First-principles data

| Compound | Symmetry | Method | Remark | GdCd3–LaCd3 mixing energy (P63/mmc endmembers as reference) [meV per atom] |
|---|---|---|---|---|
| Cd12GdLa3 | No. 187 | HISS | doubtful: it includes the strain energy of another functional's geometry | 5.267 |